- RbO in Immm: GGA-PBEsol unit cell volume (8 atoms) 173.5 Å³
- NiHfGe<sub>2</sub>Si<sub>2</sub> in C2: GGA-PBE volume of the unit cell 192.3 Å³, number of formula units Z 2, volume per atom 16.02 Å³
- LaNiSb in F-43m: GGA-PBEsol cell volume 277.5 Å³, number of formula units Z 4
- CuTlO2 in R-3m: HISS cell volume V (hexagonal axes) 176.7 Å³, number of atoms in the cell 12